Mg6NiGa2 in P-62m / GGA-PBE / magnetic moment 0.00 μB per atom
Li2ZnBe2Se4 in I-42m / r²SCANh / magnetic moment 0.00 μB per atom
ScZrPCl2 in P3m1 / r²SCAN+rVV10 / magnetic moment 0.00 μB per atom
elpasolite-type (NH4)2NaInF6 / r²SCAN / magnetic moment 0.00 μB per atom
NaAcSb2Se in P21/m / r²SCAN+rVV10 / magnetic moment 0.00 μB per atom
NaLiTa2O4 in R3m / r²SCAN / magnetic moment 0.00 μB per atom
Zn2SiO4 in I-42m / r²SCAN / magnetic moment 0.00 μB per atom
chlorine(IV) oxide in P-1 / r²SCAN+rVV10 / magnetic moment 0.00 μB per atom
NaSr4N2I3 in R3m / r²SCAN / magnetic moment 0.00 μB per atom
KSc(SO4)2 in R3 / PBE0 / magnetic moment 0.00 μB per atom
Li4O(SO4) in F-43m / r²SCAN+D4 / magnetic moment 0.00 μB per atom
Ti2W4Tc in R-3m / r²SCAN / magnetic moment 0.00 μB per atom
TlScTe2 in R-3m / HSE / magnetic moment 0.00 μB per atom
RbSnSb in P63mc / r²SCAN+rVV10 / magnetic moment 0.00 μB per atom
AuGaTe2 in I-42d / r²SCAN+rVV10 / magnetic moment 0.00 μB per atom
CaYH5 in P4/mmm / r²SCANh / magnetic moment 0.00 μB per atom